CoHg3O4 [Cm] | PBEsol+U | total spin moment: 0.00 μB/formula unit
GdSiBr [P-3m1] | r2SCAN+rVV10 | total spin moment: 0.00 μB/formula unit
Ni2Cu3Al3 [Pn-3m] | DFT (r2SCAN) | total spin moment: 0.00 μB/formula unit
CaFe16Ge7O32 [Cm] | r2SCAN+U (remark: the magnetic order is undecided) | total spin moment: 0.00 μB/formula unit
UNi2P2 [P4/nmm] | DFT (PBEsol) (remark: doubtful; another spin order may be lower) | total spin moment: 1.98 μB/formula unit
Ti4Co7Si4 [R3m] | DFT (r2SCAN) (remark: the magnetic order is undecided) | total spin moment: 5.00 μB/formula unit
BiFeVO5 [P-1] | DFT (r2SCAN) (remark: other calculations of this phase find no net moment) | total spin moment: 4.0 μB/formula unit
LiSbSe2 [P-3m1] | DFT (r2SCAN) | total spin moment: 0.00 μB/formula unit
spinel LiTi2O4 [Fd-3m] | rev-vdW-DF2 | total spin moment: 0.00 μB/formula unit
WNi4Al [F-43m] | HSE03 (remark: doubtful; another spin order may be lower) | total spin moment: 1.68 μB/formula unit
Zr2Te3F2 [P-6m2] | r2SCAN+rVV10 | total spin moment: 0.00 μB/formula unit
LaHg2Ga3 [Cmcm] | DFT (r2SCAN) | total spin moment: 0.00 μB/formula unit
Hf2CoPt3Si4 [C222] | r2SCAN+rVV10 (remark: another spin order may be lower) | total spin moment: 1.20 μB/formula unit
IrRu [Pm-3m] | DFT (r2SCAN) (remark: another spin order may be lower) | total spin moment: 2.37 μB/formula unit
CsPS2F2 [Amm2] | r2SCAN+rVV10 | total spin moment: 0.00 μB/formula unit
orthorhombic perovskite ScVO3 | DFT (PBEsol) (remark: other calculations of this phase find no net moment) | total spin moment: 2.0 μB/formula unit
Ag2FeSnS4 [Pmn21] | TM (remark: not the ground state) | total spin moment: 4.00 μB/formula unit
Na3Pd [Pnma] | DFT (r2SCAN) | total spin moment: 0.00 μB/formula unit
Y2Se3 [Fddd] | r2SCAN+rVV10 | total spin moment: 0.00 μB/formula unit
Cs2TlAcI6 [Fm-3m] | HSEsol | total spin moment: 0.00 μB/formula unit
La2CuFeO6 [R-3] | r2SCAN+U | total spin moment: 3.0 μB/formula unit
AlMo5O9 [P-3] | r2SCAN+U | total spin moment: 0.00 μB/formula unit
TiO [Pm-3m] | r2SCAN+U | total spin moment: 0.6 μB/formula unit
Cs2CoO2 [I4/mmm] | r2SCAN+rVV10 (remark: the magnetic order is undecided) | total spin moment: 0.00 μB/formula unit
NpSe [Fm-3m] | LDA (VWN) (remark: another spin order may be lower) | total spin moment: 4.08 μB/formula unit
ThOF2 [P6_3/mmc] | r2SCAN+rVV10 | total spin moment: 0.00 μB/formula unit
LaScCu4 [P6/mmm] | r2SCAN+rVV10 | total spin moment: 0.00 μB/formula unit
CoAlB4 [Cmmm] | DFT (r2SCAN) (remark: the magnetic order is undecided) | total spin moment: 0.00 μB/formula unit
Ag2Nb4O11 [Cc] | DFT (r2SCAN) | total spin moment: 0.00 μB/formula unit
SiNH [Pmn2_1] | DFT (r2SCAN) | total spin moment: 0.00 μB/formula unit
Ti2CrC3 [P6_3/mmc] | DFT (r2SCAN) | total spin moment: 0.00 μB/formula unit
Li7Ce2Co2 [Cmmm] | DFT (r2SCAN) | total spin moment: 0.00 μB/formula unit